* Ba3Sn2O7 in I4/mmm, O vacancy, site 2b at 0 0 0.5: r²SCAN with HSE06 band edges (remark: further charges may be stable) ZPL energy for hole capture by the +1 charge state 2.60 eV, average phonon energy for hole capture in charge state +1 50 meV, luminescence band maximum for radiative capture of a hole by the defect with charge +1 1.74 eV
* amorphous Pb36La14Te50 oxide: r²SCAN+rVV10 (remark: a learned potential made the glass) Cahill minimum lattice thermal conductivity at 300 K 0.44 W/(m K), Cahill–Pohl κ_min in the high-temperature limit 0.45 W/(m K), vL 2.71 km s⁻¹, shear-wave velocity VS 1.43 km s⁻¹
* triclinic MgV3O6 in P1: r²SCAN+U and HSE06 (remark: signs depend on the cell's orientation) piezo coefficient d11 -0.7 pC/N, piezo coefficient d12 -5.6 pC/N, piezo coefficient d13 0.2 pC/N, piezo coefficient d14 7.5 pC/N, piezo coefficient d15 4.9 pC/N, piezo coefficient d16 -9.0 pC/N
* orthorhombic MnHfSe3 in Ama2: r²SCAN+rVV10 (remark: elastically unstable) elastic stiffness C44 -5.7 GPa, elastic stiffness C55 26.6 GPa, elastic stiffness C66 13.5 GPa